Simulation summary

According to r2SCAN, TiNi3Ge2 (#194) has a lattice parameter a of 4.004 Å and a unit cell dimension c of 10.86 Å.